Calculated properties

the interface of Hg0.5625Cd0.4375Se0.625Te0.375 with Hg0.5625Cd0.4375Se0.3125Te0.6875, (110) orientation, at the in-plane lattice constant of CdTe was studied in HSE06 + SOC (remark: a layer has next to no gap), where its conduction band offset ΔEc (positive if lower in Hg0.5625Cd0.4375Se0.625Te0.375) equals 0.225 eV, its valence band offset ΔEv (positive if lower in Hg0.5625Cd0.4375Se0.3125Te0.6875) equals -0.142 eV, its calculated bandgap of Hg0.5625Cd0.4375Se0.625Te0.375 equals 0.027 eV and its calculated bandgap of Hg0.5625Cd0.4375Se0.3125Te0.6875 equals 0.110 eV.
MgBeTe2 in I-42d was studied in HSE06 hybrid DFT, where its calculated electronic band gap equals 2.90 eV.
SrCa in No. 123 was studied in r2SCAN meta-GGA, where its reflectivity at 450 nm equals 64 %, its reflectivity at 550 nm equals 76 %, its reflectivity at 633 nm equals 78 % and its reflectivity at 650 nm equals 78 %.
V5Ir in No. 65 was studied in r2SCAN meta-GGA, where its spectral width of the hyperbolic regime equals 0.00 eV and its interband ε2 averaged over 800–2500 nm equals 47.
Sn7S5SeTe in R3m was studied in DFT (PBEsol) (remark: without LO-TO splitting), where its highest optical phonon frequency at Γ equals 222 1/cm.
Within r2SCAN+rVV10, TlGeF3 in No. 11 is found to have an intralayer electron effective mass of 0.86 m0, a m*_DOS (electrons) of 1.3 m0, a CB effective density of states at room temperature of 3.8e+19 cm^-3, a gap to the next-higher conduction band of 0.46 eV, a hole mass of 1.3 m0 and an intralayer hole effective mass of 1.0 m0.
Within DFT-LDA, Co2Se2BrCl in P-1 is found to have a hole conductivity effective mass (directional harmonic mean) of 1.832 m0.
nepheline (KNa3Al4Si4O16) was studied in r2SCAN meta-GGA, where its Na NQCC (absolute value) equals 2.36 MHz and its highest ν_NQR(Na) equals 1.18 MHz.
Within HSE06+BSE, Na2TeF6 in P-31m is found to have an Eb^exc of the direct-exciton ground state of 1.711 eV, a lowest bright exciton energy of 3.734 eV and a BSE refractive index at 589 nm of 1.686.
Within r2SCAN meta-GGA, Ag3Al4 in Imm2 is found to have a maximum ρλ over the transport axes of 9.96 ×10⁻¹⁶ Ω m².
OsSn in P213 was studied in r2SCAN meta-GGA, where its G-modulus equals 81 GPa and its modulus of elasticity in tension equals 212 GPa.
Ba2SrC6F5 in No. 156 was studied in r2SCAN meta-GGA, where its lowest principal plasma energy equals 0.09 eV, its ωp,mid/ωp,max (principal values) equals 1, its integrated solar absorptance A_sol of an optically flat surface equals 54 %, its luminous transmittance in daylight (10 nm film) equals 97 %, its −ε′/ε″ (633 nm) equals 0.00 and its reflectance at 633 nm equals 56 %.
Within vdW-DF-cx, Sn replacing Zn in wurtzite zinc selenide in No. 186 (1-in-18 replacement) (remark: doubtful: it includes the strain energy of another functional's geometry) is found to have a ΔE_sub of 1.71 eV.
NaLiNpBr6 in No. 163 was studied in HSE06 hybrid DFT, where its calculated min. direct gap equals 3.04 eV.
the Ba3SiO (001) surface in No. 62 (top layer 2 Ba, then Ba) was studied in r2SCAN+rVV10, where its outward displacement of the outermost Ba atoms relative to the slab centre equals -0.22 Å.
FeO (iron(II) oxide) in No. 15 was studied in r2SCAN+U, where its elastic stiffness constant C46 equals 11.8 GPa.
Within HSE06 hybrid DFT, K2SnBr6 (potassium hexabromostannate) in No. 128 is found to have a calculated electronic band gap of 2.63 eV.
monoclinic wolframite scandium niobate was studied in r2SCAN meta-GGA, where its Voigt–Reuss–Hill shear modulus equals 69.20 GPa, its modulus of elasticity (Hill average) equals 183.9 GPa, its polycrystalline Poisson's ratio ν (Hill average) equals 0.329, its longitudinal sound velocity vl (polycrystalline) equals 7.539 km/s, its polycrystalline transverse sound velocity equals 3.804 km/s and its Debye characteristic temperature from elastic data equals 559.6 K.
La2NiPt in No. 11 was studied in r2SCAN meta-GGA, where its DOS at the Fermi level (SOC included) equals 0.75 per eV per atom and its E_coh with spin-orbit coupling equals 5.11 eV atom⁻¹.
Hf3Ru2Ag in No. 123 was studied in r2SCAN meta-GGA, where its reflectivity at 450 nm equals 43 %, its reflectivity at 550 nm equals 50 %, its reflectivity at 633 nm equals 53 % and its reflectivity at 650 nm equals 53 %.
Within r2SCAN+U, Sr2FeCrO6 in No. 1 is found to have a volume of 11.5 Å3/atom.
Within DFT-LDA, Hf2PtTe6 in No. 148 is found to have a DOS within ~0.2 eV of EF of 0.336 states/eV per atom.
V2CrRu in No. 123 was studied in r2SCAN meta-GGA, where its plasma energy equals 4.50 eV, its square root of the mean-square Fermi velocity equals 4.25 ×10⁵ m/s, its ρ0λ product equals 12.1 ×10⁻¹⁶ Ω m², its ωp,min equals 4.06 eV, its highest plasma frequency ωp in any direction equals 4.71 eV and its ρλ product along the best axis equals 11.1 ×10⁻¹⁶ Ω m².
A pair made of B replacing Mg and Li replacing Mg in periclase (magnesium oxide) was studied in HSE06 hybrid DFT, where its E_bind (energy released on pairing) for B(Mg)[1+] + Li(Mg)[0] -> (B(Mg)–Li(Mg))[1+] equals 0.89 eV, its E_bind (energy released on pairing) for B(Mg)[1+] + Li(Mg)[1-] -> (B(Mg)–Li(Mg))[0] equals 1.01 eV and its E_bind (energy released on pairing) for B(Mg)[0] + Li(Mg)[1-] -> (B(Mg)–Li(Mg))[1-] equals 0.33 eV.